## ScMg3Ag2 in P63/mmc
r2SCAN meta-GGA results
average Bader volume of Sc: 14.3 Å^3
average Bader volume of Mg: 8.1 Å^3
average Bader volume of Ag: 40.9 Å^3

## Sc₂ZrInO in No. 123
r2SCAN meta-GGA results
average Bader volume of Sc: 12.4 Å^3
average Bader volume of Zr: 18.3 Å^3
average Bader volume of In: 33.9 Å^3
average Bader volume of O: 11.5 Å^3

## TaNSe in No. 166
r2SCAN+rVV10 results
average Bader volume of Ta: 10.7 Å^3
average Bader volume of N: 11.3 Å^3
average Bader volume of Se: 27.5 Å^3

## calcium metaniobate in No. 162
r2SCAN meta-GGA results
average Bader volume of Ca: 12.4 Å^3
average Bader volume of Nb: 8.9 Å^3
average Bader volume of O: 14.9 Å^3

## NaNi2O4 in Pc
r2SCAN+U results
average Bader volume of Na: 9.0 Å^3
average Bader volume of Ni: 7.1 Å^3
average Bader volume of O: 13.3 Å^3

## TaPd5Al2 in I4/mmm
r2SCAN meta-GGA results
average Bader volume of Ta: 13.5 Å^3
average Bader volume of Pd: 18.1 Å^3
average Bader volume of Al: 6.7 Å^3

## Cu₂PSe₃ in No. 44
r2SCAN meta-GGA results
average Bader volume of Cu: 15.1 Å^3
average Bader volume of P: 17.3 Å^3
average Bader volume of Se: 25.3 Å^3

## chromium phosphide in No. 62
r2SCAN meta-GGA results
average Bader volume of Cr: 9.9 Å^3
average Bader volume of P: 18.0 Å^3